Within DFT (r2SCAN), SrCu4Ag in Cmmm is found to have a mean Bader charge (Sr) of 1.37 e, a mean Bader charge (Cu) of -0.23 e and a mean Bader charge (Ag) of -0.44 e.
Within DFT (r2SCAN), Y3Pd5Cu2 in P4/mbm is found to have a mean Bader charge (Y) of 1.72 e, a mean Bader charge (Pd) of -0.95 e and a mean Bader charge (Cu) of -0.20 e.
YAgHgCd in F-43m was studied in DFT (r2SCAN), where its mean Bader charge (Y) equals 1.67 e, its mean Bader charge (Ag) equals -0.70 e, its mean Bader charge (Hg) equals -0.96 e and its mean Bader charge (Cd) equals 0.00 e.
Ca4MgAu in F-43m was studied in DFT (r2SCAN), where its mean Bader charge (Ca) equals 1.15 e, its mean Bader charge (Mg) equals -1.79 e and its mean Bader charge (Au) equals -2.80 e.
C6H4BrNO2 in P21/c was studied in r2SCAN+rVV10, where its mean Bader charge (C) equals 0.46 e, its mean Bader charge (H) equals 0.25 e, its mean Bader charge (O) equals -1.23 e, its mean Bader charge (N) equals -1.33 e and its mean Bader charge (Br) equals 0.00 e.
Within r2SCAN+rVV10, C6H9N2O5P in Cc is found to have a mean Bader charge (C) of 0.43 e, a mean Bader charge (H) of 0.40 e, a mean Bader charge (P) of 3.88 e, a mean Bader charge (O) of -1.46 e and a mean Bader charge (N) of -1.36 e.
Au5In4Ge in P1 was studied in DFT (r2SCAN), where its mean Bader charge (Au) equals -0.68 e, its mean Bader charge (In) equals 0.74 e and its mean Bader charge (Ge) equals 0.44 e.
Pt2CuZn3 in P-3m1 was studied in DFT (r2SCAN), where its mean Bader charge (Pt) equals -0.89 e, its mean Bader charge (Cu) equals 0.12 e and its mean Bader charge (Zn) equals 0.55 e.
Within DFT (r2SCAN), ScNi5Zn7 in Imm2 is found to have a mean Bader charge (Sc) of 1.62 e, a mean Bader charge (Ni) of -0.40 e and a mean Bader charge (Zn) of 0.06 e.
LaY2Sb3 in Immm was studied in r2SCAN+rVV10, where its mean Bader charge (La) equals 1.57 e, its mean Bader charge (Y) equals 1.75 e and its mean Bader charge (Sb) equals -1.69 e.
Hf2CuAl in P4/mmm was studied in DFT (r2SCAN), where its mean Bader charge (Hf) equals 0.90 e, its mean Bader charge (Cu) equals -1.11 e and its mean Bader charge (Al) equals -0.68 e.
Within r2SCAN+rVV10, La4AsP2 in Cmcm is found to have a mean Bader charge (La) of 1.40 e, a mean Bader charge (As) of -1.83 e and a mean Bader charge (P) of -1.89 e.
LaZn2 in P-62m was studied in DFT (r2SCAN), where its mean Bader charge (La) equals 1.18 e and its mean Bader charge (Zn) equals -0.59 e.
Ti5TaC5 in C2/m was studied in DFT (r2SCAN), where its mean Bader charge (Ti) equals 1.55 e, its mean Bader charge (Ta) equals 2.05 e and its mean Bader charge (C) equals -1.96 e.
Within DFT (r2SCAN), YRuAl4 in Pmma is found to have a mean Bader charge (Y) of 1.57 e, a mean Bader charge (Ru) of -4.87 e and a mean Bader charge (Al) of 0.82 e.
Within r2SCAN+rVV10, Tl2BaSn2S4 in C2/m is found to have a mean Bader charge (Tl) of 0.52 e, a mean Bader charge (Ba) of 1.45 e, a mean Bader charge (Sn) of 0.90 e and a mean Bader charge (S) of -1.08 e.